Simulation summary

Compound; Symmetry; Method; Result
hexagonal close-packed Lu; -; vdW-DF2; "unit cell volume 60.16 Å³; number of atoms in the cell 2; volume per atom 30.08 Å³"
Hf5MnAs4; C2/m; PBEsol; unit cell volume (Z = 2) 361.0 Å³
12R-BaFeO3; R-3m; r²SCAN; unit cell volume (hexagonal axes, 60 atoms) 780.6 Å³
antifluorite Mg2Sn; Fm-3m; AM05; "unit cell volume 307.7 Å³; number of atoms in the cell 12; volume per atom 25.64 Å³"